Calculated properties

Formula, Symmetry, Theory, Remark, Result
Mg2Mn5STe6, "R3m, no. 160", DFT (r2SCAN), not the ground state, lowest optical phonon at the zone centre (negative if imaginary) 19.08 cm⁻¹
Pt2ZnGa2, "P-3m1, no. 164", DFT (PBEsol), -, lowest optical phonon at the zone centre (negative if imaginary) 85.87 cm⁻¹
ordered Sn0.25Si0.75, "P3m1, no. 156", DFT (r2SCAN), -, lowest optical phonon at the zone centre (negative if imaginary) 75.80 cm⁻¹; mean lattice thermal conductivity at 300 K 54.64 W/(m K); lattice thermal conductivity across the c axis at 300 K 64.23 W/(m K); lattice thermal conductivity along the c axis at 300 K 35.44 W/(m K); mean lattice thermal conductivity at 300 K with a single isotope of each element 63.02 W/(m K)
TaWSiC3, "P3m1, no. 156", PET-OMat-S (machine-learned potential), -, lowest optical phonon at the zone centre (negative if imaginary) 56.32 cm⁻¹